DFT results

formula  symmetry  theory  remark  result
Au2 Mg3 Pd1 Sc3  #189  DFT (r2SCAN)  -  stiffness matrix element C11 105 GPa; stiffness matrix element C12 75.9 GPa; stiffness matrix element C13 81.8 GPa; stiffness matrix element C33 89.1 GPa; stiffness matrix element C44 40.6 GPa
Cr (110) on CdF2 (111)  -  r²SCAN+rVV10  this method failed a lab check: a work of adhesion's change between two substrates  interfacial work of separation 1.58 J/m²; effective work of adhesion min(W_sep, 2γ_metal) 1.58 J/m²; wetting angle θ 120 °